formula	space group	method	result
BeHgCuS3	#44	r²SCAN	cell volume V 224.3 Å³; number of atoms in the cell 12; volume per atom 18.69 Å³
TaTiW6	#65	GGA-PBEsol	cell volume V (Z = 2) 252.6 Å³
Sc4SeS5	#8	r²SCAN	cell volume V 435.2 Å³; number of formula units Z 2
Rb2PdO2	#71	MACE-MPA-0 (machine-learned potential)	cell volume V 191.4 Å³; number of atoms in the cell 10
Sr2Mg2SiGe	#99	TM	cell volume V 152.0 Å³; number of formula units Z 1; volume per atom 25.33 Å³
MnTa2Te6	#12	r2SCAN+rVV10	cell volume V 481.0 Å³; number of atoms in the cell 18
MgCdZnTe2Se	#5	r2SCAN+SOC	cell volume V 722.9 Å³; number of atoms in the cell 24; volume per atom 30.12 Å³
RbNaS	P4/nmm	HSE	cell volume V (Z = 2) 167.5 Å³; volume per atom 27.91 Å³
PdAuAgSn	#166	MACE-MPA-0 (machine-learned potential)	cell volume V (hexagonal axes) 441.5 Å³; number of atoms in the cell 24; volume per atom 18.39 Å³
RbY(TeO3)2	Pnma	r2SCAN+rVV10	cell volume V 692.8 Å³; number of atoms in the cell 40
MgCdGe2N4	Pc	HSE	cell volume V 198.1 Å³; number of formula units Z 2
ZnO	F-43m	RPBE	cell volume V 103.0 Å³; number of formula units Z 4
Cu2Ni4(TeO6)(TeO3)2	#18	r2SCAN+U	cell volume V 534.2 Å³; number of atoms in the cell 42
WTe2	Pnma	LDA	cell volume V 297.6 Å³; number of atoms in the cell 12
Ca6N2SbAs	#225	PET-OMat-S (machine-learned potential)	cell volume V (40 atoms) 897.0 Å³
GdAu2Mg	#225	PET-OMat-S (machine-learned potential)	cell volume V (Z = 4) 341.7 Å³